Simulation summary

crystal  symmetry  method  result
GeSn2N4  P21/m  GGA-PBEsol  unit-cell volume 212.1 Å³; number of atoms in the cell 14
NaYO2 (sodium yttrium oxide)  R-3m  MACE-MPA-0 (machine-learned potential)  unit-cell volume (hexagonal axes, Z = 3) 171.3 Å³
Na3Sr3AsSb2  P-62m  r2SCAN meta-GGA  unit-cell volume 274.0 Å³; number of formula units Z 1
TaCr2  I41/amd  MS-PBEl  unit-cell volume 161.7 Å³; number of atoms in the cell 12
In3GaP4  P-4m2  GFN1-xTB (tight binding)  unit-cell volume 202.1 Å³; number of formula units Z 1
Mg2NaAlTe4  I-42m  HSE06 hybrid DFT  unit-cell volume 543.7 Å³; number of formula units Z 2; volume per atom 33.98 Å³
CuSbSe2 (copper antimony diselenide)  R3m  MACE-MPA-0 (machine-learned potential)  unit-cell volume (hexagonal axes, Z = 3) 322.2 Å³
TlLuSiS4  P212121  r2SCAN meta-GGA  unit-cell volume 685.4 Å³; number of atoms in the cell 28; volume per atom 24.48 Å³
ZrO2  P42/nmc  r2SCAN meta-GGA  unit-cell volume (Z = 2) 67.78 Å³
C3H6N10O3  P1  rVV10  unit-cell volume 205.2 Å³; number of formula units Z 1
Mn4NiAl5  P4/mmm  GGA-PBEsol  unit-cell volume (Z = 1) 125.0 Å³
LaPtGe2Si  I4mm  GGA-PBEsol  unit-cell volume (Z = 2) 191.6 Å³
CdCuAs  I41md  r2SCAN meta-GGA  unit-cell volume 228.1 Å³; number of formula units Z 4
YCoRuB2  I-4m2  r2SCAN meta-GGA  unit-cell volume 131.4 Å³; number of atoms in the cell 10
NbPdTe5  Pnma  r2SCAN+rVV10  unit-cell volume (28 atoms) 772.0 Å³; volume per atom 27.57 Å³
zinc-blende aluminum antimonide  -  HSEsol  unit-cell volume (8 atoms) 230.3 Å³; volume per atom 28.79 Å³